Computed values

Q: What does PET-OMat-S+D3(BJ) (machine-learned potential) give for α-quartz SiO2 (P3221) (+2% biaxial strain in the (0001) plane, other dimensions held)?
A: The energy relative to the unstrained cell is 3.110 meV/atom and the mean in-plane stress, positive in tension is 1.937 GPa.

Q: What does DFT (PBEsol) give for trigonal Sc$_{2}$AlN$_{3}$ (P$\bar{3}$m1, #164) (+1% biaxial strain parallel to (10$\bar{1}$0))?
A: The energy relative to the unstrained cell is 2.944 meV/atom and the mean in-plane stress, positive in tension is 4.749 GPa.

Task: estimate the SevenNet-l3i5+D3(BJ) (machine-learned potential) result for monoclinic Cd$_{5}$HgSe$_{6}$ (Cm, #8) (under uniaxial strain of +2.4% in the [100] direction, other dimensions fixed).
Answer: energy relative to the unstrained cell 3.542 meV/atom and uniaxial stress, positive in tension 1.614 GPa

Task: estimate the DFT (PBEsol) result for cubic TiNiSi (F$\bar{4}$3m, #216) (-1.2% axial strain in the [001] direction).
Answer: energy relative to the unstrained cell 1.556 meV/atom and uniaxial stress, positive in tension -2.814 GPa

Q: What does PET-MAD-S 1.6 (machine-learned potential) give for PbFCl-type LaSF ((001) biaxial strain, ε$_{∥}$ = +3%, ε$_{⊥}$ = 0)?
A: The energy relative to the unstrained cell is 21.61 meV/atom and the mean in-plane stress, positive in tension is 5.619 GPa.

Q: What does PET-OMAD-S (machine-learned potential) give for rhombohedral ordered Sn$_{0.25}$Si$_{0.75}$ (R3m, #160) (+1.5% axial strain in the [11$\bar{2}$0] direction)?
A: The energy relative to the unstrained cell is 1.428 meV/atom and the uniaxial stress, positive in tension is 1.332 GPa.

Task: estimate the DFT (PBEsol) result for monoclinic ordered Al$_{0.625}$In$_{0.375}$P$_{0.25}$As$_{0.25}$Sb$_{0.5}$ (Cm, #8) (+1.6% biaxial strain parallel to (010)).
Answer: energy relative to the unstrained cell 4.984 meV/atom and mean in-plane stress, positive in tension 1.842 GPa

Task: estimate the SevenNet-l3i5 (machine-learned potential) result for trigonal ordered In$_{0.5}$Al$_{0.5}$N (P3m1, #156) (-0.8% biaxial strain parallel to (0001)).
Answer: energy relative to the unstrained cell 1.656 meV/atom and mean in-plane stress, positive in tension -2.518 GPa

Task: estimate the PET-OMat-S+D3(BJ) (machine-learned potential) result for wurtzite SiC (-0.75% biaxial strain parallel to (10$\bar{1}$0)).
Answer: energy relative to the unstrained cell 2.002 meV/atom and mean in-plane stress, positive in tension -4.232 GPa

Task: estimate the r2SCAN meta-GGA result for zinc-blende ZnS (+2.4% biaxial strain parallel to (001)).
Answer: energy relative to the unstrained cell 6.165 meV/atom and mean in-plane stress, positive in tension 2.102 GPa

Q: What does Stillinger-Weber (force field) give for CdTe ((001) biaxial strain, ε$_{∥}$ = +3.6%, ε$_{⊥}$ = 0)?
A: The energy relative to the unstrained cell is 16.94 meV/atom and the mean in-plane stress, positive in tension is 2.057 GPa.

Task: estimate the DFT (PBEsol) result for thenardite (Na$_{2}$SO$_{4}$) (+1.5% biaxial strain parallel to (001)).
Answer: energy relative to the unstrained cell 1.240 meV/atom and mean in-plane stress, positive in tension 1.215 GPa